Computed values

| Crystal | Space group | Functional | Mean nearest-neighbour (NN) distance of nickel for a coordination number of 5 [Å] |
|---|---|---|---|
| Cs4Cu3NiAs4 | #1 | r2SCAN meta-GGA | 2.374 |